First-principles data

At the PBEsol level, Ge2N2O (space group Cmc2_1, no. 36) shows a cell volume V (Z = 4) of 277.0 Å³.

At the LDA level, η-TiNi3 (space group P6_3/mmc, no. 194) shows a cell volume V of 174.5 Å³, a number of formula units Z of 4 and a volume per atom of 10.90 Å³.

At the PBE level, YAlSi (space group Cmcm) shows a cell volume V (12 atoms) of 236.2 Å³.

According to SCAN+rVV10, In4N2PAs (space group I-4, no. 82) has a cell volume V (Z = 2) of 324.9 Å³.

At the LDA level, Sn2GeSiC2N8 (space group Pm, no. 6) shows a cell volume V of 150.0 Å³, a number of atoms in the cell of 14 and a volume per atom of 10.72 Å³.

At the PBE level, rock-salt AlN shows a cell volume V (8 atoms) of 67.37 Å³.

At the PET-OMat-S (machine-learned potential) level, NbPd2 (space group Immm, no. 71) shows a cell volume V of 95.93 Å³ and a number of atoms in the cell of 6.

According to r2SCAN, SnZrO3 (space group P4mm, no. 99) has a cell volume V (Z = 1) of 72.40 Å³.